glassy Ti–Zn–N (62 at.% Ti, 12 at.% Zn and 26 at.% N) by r2SCAN meta-GGA (remark: a learned potential made the glass) => density 5.070 g/cm³, mean coordination 10.777, mean bond length 2.667 Å, formation energy -0.900 eV/atom
glassy Si-Al-O-N (cation ratio Si:Al = 75:25, N/(N+O) = 0.2) by r2SCAN+rVV10 (remark: a learned potential made the glass) => density 2.47 g/cm³
Cd2SrTeO6 (R-3) by r2SCAN meta-GGA => density 6.391 g/cm³, mean distance to the nearest neighbour 2.041 Å, lattice constant a 5.811 Å, lattice constant c 14.29 Å, mean distance from the Cd site to its 6 nearest neighbours 2.399 Å
SrO (P63/mmc) by r2SCAN meta-GGA => density 5.04 g/cm³, energy above competing phases 48 meV/atom, cohesive energy 5.25 eV/atom; vs experiment: SrO (Fm-3m): cohesive energy = 240.9 kcal/mol, or 5.223 eV per atom; SrO (cubic, Fm-3m): density = 5.1 g/cm³ (298 K)
Nb3Pd4C3 (P-3) by r2SCAN meta-GGA => density 9.37 g/cm³, energy above competing phases 206 meV/atom, cohesive energy 6.10 eV/atom, states at Fermi level 0.53 per eV per atom
ThLa (P4/mmm) by r2SCAN+rVV10 => density 9.41 g/cm³, energy above competing phases 63 meV/atom, cohesive energy 5.23 eV/atom, states at Fermi level 1.57 per eV per atom
PtO (F-43m) by r2SCAN meta-GGA => density 11.99 g/cm³, mean distance to the nearest neighbour 2.117 Å, lattice constant a 4.890 Å, shortest distance from Pt to another atom 2.117 Å; vs experiment: PtO (tetragonal, P42/mmc): density = 14.1 g/cm³ (298 K)
Ti3BO (Cmcm) by r2SCAN meta-GGA => density 4.94 g/cm³, energy above competing phases 18 meV/atom, cohesive energy 6.15 eV/atom, states at Fermi level 0.62 per eV per atom
ordered Cd0.5Hg0.25Mg0.125Zn0.125Te (P1) by HSE06 hybrid DFT => density 5.938 g/cm³, mean distance to the nearest neighbour 2.777 Å, lattice constant a 7.952 Å, lattice constant b 9.188 Å, lattice constant c 9.188 Å, mean distance from Zn to its 4 nearest neighbours 2.693 Å
CuMoTi2 (P4/nmm) by r2SCAN meta-GGA => density 7.00 g/cm³, energy above competing phases 23 meV/atom, cohesive energy 4.84 eV/atom, states at Fermi level 0.90 per eV per atom
VMgO2 (R-3m) by r2SCAN+U => density 4.61 g/cm³
Zn3Si2P2Se4 (I-42d) by r2SCAN meta-GGA => density 4.42 g/cm³, energy above competing phases 24 meV/atom, cohesive energy 3.36 eV/atom
amorphous Hf55Al37Ti8 oxide by r2SCAN+rVV10 (remark: a learned potential made the glass) => density 7.194 g/cm³, Young's modulus 163.467 GPa, mean coordination of the cations 5.744, mean bond length 2.006 Å, formation energy -3.524 eV/atom
ordered Cs4Te0.5S0.5 (Fm-3m) by r2SCAN+rVV10 => density 2.64 g/cm³, energy above competing phases 141 meV/atom, cohesive energy 1.80 eV/atom, states at Fermi level 0.44 per eV per atom
Ga5BaSi3 (P-1) by r2SCAN meta-GGA => density 4.83 g/cm³, energy above competing phases 66 meV/atom, cohesive energy 3.58 eV/atom, states at Fermi level 0.20 per eV per atom
Ru4Ti3Sb2 (R3m) by r2SCAN meta-GGA => density 8.96 g/cm³, energy above competing phases 5 meV/atom, cohesive energy 5.61 eV/atom
glassy AlSrZrOx (Al:Sr:Zr = 74:15:11) by r2SCAN+rVV10 (remark: a learned potential made the glass) => density 3.58 g/cm³
MoGeBi (I4/mmm) by r2SCAN+rVV10 => density 9.21 g/cm³, energy above competing phases 165 meV/atom, cohesive energy 4.15 eV/atom, states at Fermi level 0.39 per eV per atom
Ca2Pt4Ge3Si (P-4m2) by r2SCAN meta-GGA (remark: elastically unstable) => density 9.97 g/cm³
Y2FeSn4 (Amm2) by r2SCAN meta-GGA => density 6.87 g/cm³, energy above competing phases 116 meV/atom, cohesive energy 4.14 eV/atom, states at Fermi level 0.43 per eV per atom
In3Cd (P63/mmc) by r2SCAN meta-GGA => density 7.42 g/cm³, cohesive energy 2.02 eV/atom, states at Fermi level 0.44 per eV per atom
NaVSO4F2 (Pccn) by r2SCAN+U => density 2.87 g/cm³, energy above competing phases 16 meV/atom
glassy Mo–Zn–N (57 at.% Mo, 19 at.% Zn and 24 at.% N) by r2SCAN meta-GGA (remark: a learned potential made the glass) => density 8.70 g/cm³
Ti8C5 (R-3m) by r2SCAN meta-GGA => density 4.58 g/cm³, energy above competing phases 21 meV/atom, cohesive energy 6.65 eV/atom, states at Fermi level 0.34 per eV per atom
amorphous Sb36As14Se50 by r2SCAN+rVV10 (remark: a learned potential made the glass) => density 5.15 g/cm³
YNbPd2Se5 (Amm2) by r2SCAN+rVV10 => density 6.53 g/cm³, energy above competing phases 87 meV/atom, cohesive energy 4.73 eV/atom, states at Fermi level 0.26 per eV per atom
MgBeTeS (R3m) by r2SCAN+rVV10 => density 3.53 g/cm³, energy above competing phases 80 meV/atom, cohesive energy 3.87 eV/atom
V2CrTe2Se4 (Pc) by r2SCAN+rVV10 => density 6.03 g/cm³
amorphous Sb18Se82 by r2SCAN+rVV10 => density 4.658 g/cm³, Young's modulus 15.221 GPa, mean bond length 2.503 Å
glassy SnGaGeOx (Sn:Ga:Ge = 57:23:20) by r2SCAN+rVV10 (remark: a learned potential made the glass) => density 5.82 g/cm³
glassy SiSrAlOx (Si:Sr:Al = 62:32:6) by r2SCAN+rVV10 (remark: a learned potential made the glass) => density 3.13 g/cm³
SnRuLa4 (C2/c) by r2SCAN meta-GGA => density 6.77 g/cm³